Simulation summary

amorphous SnO2, P on O's site | HSE06 (remark: this method missed its lab check; a learned potential made the glass; only 3 of 6 sites gave a value) | trap level σ over sites (vertical transition -1 → 0, energies from Ev) 0.42 eV
rhombohedral NaSc₂BiO₆ [R3, no. 146] | SevenNet-0 (machine-learned potential) | elastic stiffness coefficient c44 46.89 GPa | polycrystalline Poisson's ratio ν (Hill average) 0.311 | polycrystalline longitudinal sound velocity 5.741 km s⁻¹ | vt (polycrystal) 3.005 km s⁻¹ | Debye temperature from elastic constants 423.8 K
NbMoRh6 [P4/mmm] | r2SCAN | atomic volume 14 Å³ per atom
triclinic C₉H₉NO₅S [P1̄, no. 2] | r2SCAN+rVV10 shifted to the HSE06 gap | n∞ 1.81 | electronic contribution to the dielectric constant 3.29 | 589 nm refractive index 1.88 | long-wavelength refractive-index anisotropy 0.449 | 589 nm birefringence 0.533 | νd 15
(110)-oriented monoclinic Rh₅Cu surface [C2/m, no. 12], 13.6 Å film | AM05 | density of electronic states g(E) within roughly 0.2 eV on either side of the Fermi level 1.713 states/eV per atom
CSi5 [R32], -0.5% biaxial strain in the (0001) plane | GFN1-xTB (tight binding) | atomic volume 17 Å³ per atom
tetragonal Y₅Ag₄In [P4/mmm, no. 123] | r2SCAN | resistivity–mean free path product along the worst axis 21.6 ×10⁻¹⁶ Ω m²
HP-potassium triborate, hole transport | HSE06 + spin-orbit coupling (remark: The holes are so heavy that they may hop rather than move in bands, which the calculation assumes) | largest ratio of power factor to scattering time at 300 K 7.6 ×10¹⁰ W/(m K² s) | largest ratio of power factor to scattering time at 600 K 8.8 ×10¹⁰ W/(m K² s) | largest ratio of power factor to scattering time at 900 K 8.5 ×10¹⁰ W/(m K² s)